r²SCAN gives Be2 Ca1 P2 (P-3m1, No. 164) a shear modulus of elasticity of 65.5 GPa and an elastic modulus of 156 GPa.

GGA-PBE gives Ga2 Y1 (P6/mmm, No. 191) a shear modulus of elasticity of 51.7 GPa and an elastic modulus of 126 GPa.